Formula & Symmetry & Case & Theory & Remark & Result \\
\hline
Bi₅Ga₃Cl₁₂ (bismuth gallium chloride) & R3̄c & - & r²SCAN shifted to the HSE06 gap with spin–orbit coupling & - & refractive index at long wavelengths 2.26; electronic permittivity 5.10; refractive index at 589 nm 2.55; birefringence at long wavelengths 0.172; birefringence at 589 nm 0.269; onset of direct absorption at 1 per μm 2.03 eV \\
ScPt4Al3 & R-3m & (11-20) surface, 10.7 Å film & HSE12s & doubtful: it includes the strain energy of another functional's geometry & surface energy 1.60 J/m² \\
Hf-Sc-Mn-Al compound HfScMn₄Al₈ & P4/mmm & - & hybrid DFT (HSE06) & - & net moment 0.79 μB per atom \\
MgSnO₃ (magnesium tin oxide) & P2₁/m & +3% isotropic strain within the (001) plane & r²SCAN+D3(BJ) & - & longest distance from O to its first shell of neighbours 2.245 Å; strain normal to the (001) plane -2.227 % \\